{"compound": "2H-SiC", "space_group": "P63mc", "system": "-1.6% biaxial strain in the (11-20) plane", "method": "GW (G₀W₀@PBEsol)", "calculated band gap [eV]": 3.09, "experimental value": "unstrained SiC (2H, P63mc): band gap = 3.3 eV (indirect)"}
{"compound": "AgAs2O6", "space_group": "C2/m", "method": "HSE06", "calculated band gap [eV]": 2.07}
{"compound": "TlPt2Se3", "space_group": "P6_3mc, #186", "method": "r²SCAN", "volume [Å³ per atom]": 24.5}
{"compound": "B2 RuAl", "space_group": "Pm-3m, #221", "system": "-0.8% [110] uniaxial strain", "method": "PBEsol", "electron-phonon coupling constant λ": 0.367, "electrons' mean free path at 300 K [nm]": 8.867}
{"compound": "Ti3Ru2Al", "space_group": "P4/mmm", "method": "PBEsol", "bulk modulus [GPa]": 178}
{"compound": "Tl2HgSnS4", "space_group": "I-42m, #121", "method": "r²SCAN", "density [g/cm³]": 6.74, "energy above competing phases [meV/atom]": 10, "cohesive energy [eV/atom]": 2.89, "experimental value": "density = 6.876 g/cm³ (tetragonal, calculated from X-ray cell)"}
{"compound": "Be3ZnSTeSe2", "space_group": "Cm", "method": "PBE", "mean distance from Se to its 4 nearest neighbours [Å]": 2.325, "mean distance from Te to its 4 nearest neighbours [Å]": 2.438}
{"compound": "mixed-valence perovskite CsAuBr3", "method": "revPBE+D3(BJ)", "calculated smallest direct gap [eV]": 0.441, "experimental value": "band gap = 1.6 eV"}
{"compound": "wurtzite MgTe", "space_group": "P63mc", "system": "+2% biaxial strain in the (0001) plane", "method": "PBE", "static permittivity": 8.2, "experimental value": "unstrained MgTe (β, wurtzite, P63mc): static permittivity = 6.1"}
{"compound": "BiB2O4Br", "space_group": "P-1, #2", "method": "r²SCAN", "density [g/cm³]": 5.28, "energy above competing phases [meV/atom]": 57, "cohesive energy [eV/atom]": 5.43}
{"compound": "MgMoO4·H2O", "space_group": "P-1, #2", "method": "r²SCAN", "energy of formation [eV per atom]": -2.02}
{"compound": "antifluorite Rb2S", "space_group": "Fm-3m", "system": "at 6 GPa", "method": "HSE03", "calculated smallest direct gap [eV]": 3.905}
{"compound": "BaCrF4", "space_group": "I4/mcm, #140", "method": "r2SCAN+U", "energy of formation [eV per atom]": -3.46}
{"compound": "monoclinic Bi4Ti3O12", "method": "r²SCAN", "density [g/cm³]": 7.94, "energy above competing phases [meV/atom]": -17, "cohesive energy [eV/atom]": 5.30, "experimental value": "Bi4Ti3O12 (orthorhombic, Aea2): density = 7.85 g/cm³"}
{"compound": "antifluorite Rb2Se", "system": "-2.25% biaxial strain parallel to (001)", "method": "revTPSS", "calculated band gap [eV]": 2.18}
{"compound": "Ra7Rh2O11", "space_group": "I4/mmm, #139", "method": "PBEsol", "energy of formation [eV per atom]": -2.03}
{"compound": "In2AlPAs2", "space_group": "I-4m2, #119", "method": "PBEsol", "bulk modulus [GPa]": 65}
{"compound": "NiCl3", "space_group": "R-3, #148", "method": "r2SCAN+rVV10", "energy of formation [eV per atom]": -0.73}
{"compound": "CSiO4", "space_group": "I41md", "system": "+2.4% uniaxial strain along [110], other dimensions held", "method": "r²SCAN", "hole mass (harmonic mean over directions) [m_e]": 2.195, "energy relative to the unstrained cell [meV/atom]": 3.004, "uniaxial stress, positive in tension [GPa]": 4.962}
{"compound": "Li4Cu2S3", "space_group": "Fmmm, #69", "method": "r2SCAN+D4", "energy of formation [eV per atom]": -1.04}
{"compound": "B2O3", "space_group": "Cmcm", "method": "r2SCAN+rVV10", "density [g/cm³]": 2.44, "energy above competing phases [meV/atom]": 45, "cohesive energy [eV/atom]": 6.77, "experimental value": "B2O3 (amorphous, vitreous): density = 1.8766 g/cm³ (273 K); B2O3 (phase not stated): cohesive energy = 3145.7 kJ/mol (298 K, enthalpy of atomisation at 298.15 K)"}
{"compound": "SnSi2Ge3", "space_group": "Imm2, #44", "system": "(010) surface, hydrogen-terminated film, 18.2 Å thick", "method": "AM05", "surface ionization energy [eV]": 3.98}
{"compound": "Sc2Ni3GaSi4", "space_group": "Ibam", "method": "r²SCAN", "energy of formation [eV per atom]": -0.71}
{"compound": "KPtP", "space_group": "P2_13, #198", "method": "r²SCAN", "resistivity at 300 K [μΩ cm]": 37.4}